Simulation summary

DFT (r2SCAN) run on Zr2FeGa8 (P4/mmm, no. 123) finished: volume of the conventional unit cell (Z = 1) = 181.1 Å³
DFT (r2SCAN) run on Ca3Bi2 (P-3m1) finished: cell volume V (Z = 1) = 178.8 Å³
DFT (r2SCAN) run on FeSi4P4 (P1, no. 1) finished: unit-cell volume = 143.2 Å³, number of formula units Z = 1
DFT (r2SCAN) run on NaMn2Te3 (C2/m, no. 12) finished: unit cell volume (Z = 4) = 764.2 Å³
r²SCAN+rVV10 run on AgAlTeS (Cc, no. 9) finished: unit cell volume = 403.5 Å³, number of atoms in the cell = 16
DFT (PBEsol) run on Ti2RhNiAg2Al2 (P4mm, no. 99) finished: unit cell volume = 118.8 Å³, number of formula units Z = 1
DFT (r2SCAN) run on rhombohedral tetraaluminium tricarbide finished: cell volume (hexagonal axes, Z = 3) = 240.0 Å³
DFT (PBEsol) run on YCoGe (P4/nmm, no. 129) finished: conventional cell volume = 104.8 Å³, number of formula units Z = 2
DFT (r2SCAN) run on ThOs2Al (R-3m) finished: cell volume V (hexagonal axes, Z = 9) = 660.2 Å³
EAM (force field) run on PdFe (R-3m) finished: unit cell volume (hexagonal axes, 6 atoms) = 79.69 Å³, volume per atom = 13.28 Å³
DFT (PBE) run on VMn2Rh3Ge3 (Ima2) finished: conventional cell volume = 531.0 Å³, number of formula units Z = 4
DFT (PBEsol) run on RbAuSeSO8 (P1, no. 1) finished: unit-cell volume (Z = 1) = 192.2 Å³
MACE-MPA-0 (machine-learned potential) run on RbCd4P2Bi (R-3m, no. 166) finished: volume of the conventional unit cell (hexagonal axes) = 687.0 Å³, number of formula units Z = 3
optB88-vdW run on Ag3Pt (Pm-3m, no. 221) finished: unit cell volume (4 atoms) = 69.60 Å³
hybrid DFT (HSE06) run on Cu2ZnSnSe3S (P1, no. 1) finished: volume of the unit cell = 180.9 Å³, number of formula units Z = 1
DFT (PBE) run on tellurium (F222, no. 22) finished: volume of the conventional unit cell (36 atoms) = 1194 Å³, volume per atom = 33.18 Å³